crystal & symmetry & method & unit cell volume [Å³] & number of atoms in the cell & volume per atom [Å³] \\
\hline
Nb₂WTiO₈ & Cmmm, orthorhombic & GGA-PBEsol & 269.0 & 24 & 11.21 \\